Simulation summary

Within r²SCAN+SOC, Sc2Ag2AlIn (#6) is found to have a unit cell volume of 119.0 Å³ and a number of formula units Z of 1. MnCu3Zn4 (#123) was studied in r²SCAN (remark: doubtful: it relaxed to a cell whose proportions differ from the given one's by over 8%), where its unit cell volume (8 atoms) equals 104.2 Å³ and its volume per atom equals 13.02 Å³. Within PBE+D3(BJ), GdYBr6 (#5) is found to have a unit cell volume (16 atoms) of 556.3 Å³. Within PET-OMat-S (machine-learned potential), ZrS2 (P42/nmc) is found to have a unit cell volume of 125.9 Å³ and a number of atoms in the cell of 6. Within r²SCAN, W2AuPd3 (#25) is found to have a unit cell volume (Z = 1) of 91.31 Å³. Within r²SCAN, Ta3Ni7 (#2) is found to have a unit cell volume of 249.0 Å³ and a number of formula units Z of 2. Within PBE, Sr2HfSnO6 (#53) is found to have a unit cell volume of 280.4 Å³, a number of atoms in the cell of 20 and a volume per atom of 14.02 Å³. Ca10LaPd10F63 (#143) was studied in PBEsol, where its unit cell volume (168 atoms) equals 2513 Å³ and its volume per atom equals 14.96 Å³. Within LDA, WPt3SSe7 (#156) is found to have a unit cell volume of 238.0 Å³, a number of atoms in the cell of 12 and a volume per atom of 19.84 Å³. Within MACE-MPA-0 (machine-learned potential), La2GaInO6 (#123) is found to have a unit cell volume of 132.3 Å³ and a number of formula units Z of 1. Within optB86b-vdW, V2CGa (#166) is found to have a unit cell volume (hexagonal axes) of 142.7 Å³ and a number of formula units Z of 3. AlB3N3Sb (#25) was studied in PBE+D3(BJ), where its unit cell volume equals 144.5 Å³ and its number of atoms in the cell equals 8.